Calculated properties

[BEEF-vdW] CaEuNH (space group P63mc) (remark: the magnetic order is undecided): total magnetic moment per formula unit = 7.0 μB
[HSE06] antifluorite Na2Se (space group Fm-3m): magnetic moment per formula unit = 0.00 μB
[PBE+U] Rb3Fe2F9 (space group No. 194) (remark: another spin order may be lower): total spin moment = 10.00 μB per formula unit
[r²SCAN] AlHfN2 (space group No. 123): net moment = 0.00 μB/formula unit
[r²SCAN] K2Cu3(SeO3)4 (space group No. 2) (remark: the magnetic order is undecided): net magnetic moment = 1.00 μB/formula unit
[HSE06+D3(BJ)] 2H-vanadium(IV) selenide (remark: other calculations of this phase find no net moment): total spin moment = 1.00 μB/formula unit
[PBEsol] Ti5N2 (space group No. 15): magnetic moment = 0.00 μB/formula unit
[r²SCAN] Ba3Ge2O4Te3 (space group No. 160): net magnetic moment = 0.00 μB per formula unit